Calculated properties

According to DFT-r2SCAN, trigonal Cu<sub>2</sub>ThKP<sub>2</sub> in #164 has an unscreened Drude plasma frequency ħω_p of 2.51 eV, a lowest of the three principal unscreened plasma energies of 0.69 eV, a lowest volume plasmon energy E<sub>p</sub> of 0.71 eV, an interband absorption edge of 0.79 eV, a transparency bandwidth above the plasmon resonance of 0.09 eV and an absorptance averaged over the solar spectrum in the opaque limit of 63 %. According to DFT-r2SCAN, rhombohedral Cu<sub>2</sub>PtIr in #166 has an unscreened Drude plasma frequency ħω_p of 6.29 eV, a lowest of the three principal unscreened plasma energies of 3.93 eV, a lowest volume plasmon energy E<sub>p</sub> of 16.16 eV, a LSPR quality factor −ε′/ε″ (λ = 633 nm) of 0.65, an absorptance averaged over the solar spectrum in the opaque limit of 28 % and a VLT (10 nm film) of 22 %. At the DFT-r2SCAN level, Ti2MoIr in Fm-3m shows an unscreened Drude plasma frequency ħω_p of 5.73 eV, a lowest volume plasmon energy E<sub>p</sub> of 13.49 eV, an absorptance averaged over the solar spectrum in the opaque limit of 39 %, a VLT (10 nm film) of 13 % and a mean ε2 over 800–2500 nm (interband only, no Drude term) of 31. At the DFT-r2SCAN level, IrCrTi2 in P4/mmm shows an unscreened Drude plasma frequency ħω_p of 3.99 eV, a lowest of the three principal unscreened plasma energies of 3.52 eV, a lowest volume plasmon energy E<sub>p</sub> of 14.28 eV, an absorptance averaged over the solar spectrum in the opaque limit of 44 %, a VLT (10 nm film) of 17 % and a width of the hyperbolic region of 0.00 eV. According to DFT-r2SCAN, Y2RuIrZn in Imm2 has an unscreened Drude plasma frequency ħω_p of 3.87 eV, a lowest of the three principal unscreened plasma energies of 3.40 eV, a lowest volume plasmon energy E<sub>p</sub> of 13.00 eV, a LSPR quality factor −ε′/ε″ (λ = 633 nm) of 0.01, an absorptance averaged over the solar spectrum in the opaque limit of 44 % and a VLT (10 nm film) of 30 %. According to DFT-r2SCAN, orthorhombic In<sub>3</sub>MgBa<sub>2</sub> in #69 has an unscreened Drude plasma frequency ħω_p of 2.10 eV, a lowest of the three principal unscreened plasma energies of 1.82 eV, a lowest volume plasmon energy E<sub>p</sub> of 9.81 eV, a LSPR quality factor −ε′/ε″ (λ = 633 nm) of 0.35, an absorptance averaged over the solar spectrum in the opaque limit of 44 % and a VLT (10 nm film) of 36 %. At the DFT-r2SCAN level, tetragonal GaZr<sub>2</sub>Y<sub>2</sub>Sb in #107 shows an unscreened Drude plasma frequency ħω_p of 2.86 eV, a lowest of the three principal unscreened plasma energies of 2.36 eV, a lowest volume plasmon energy E<sub>p</sub> of 14.94 eV, an absorptance averaged over the solar spectrum in the opaque limit of 49 %, a VLT (10 nm film) of 34 % and a width of the hyperbolic region of 0.00 eV. According to DFT-r2SCAN, Y3Pd2Au in P21/m has an unscreened Drude plasma frequency ħω_p of 3.00 eV, a lowest of the three principal unscreened plasma energies of 2.48 eV, a lowest volume plasmon energy E<sub>p</sub> of 11.78 eV, a LSPR quality factor −ε′/ε″ (λ = 633 nm) of 0.33, an absorptance averaged over the solar spectrum in the opaque limit of 41 % and a VLT (10 nm film) of 36 %.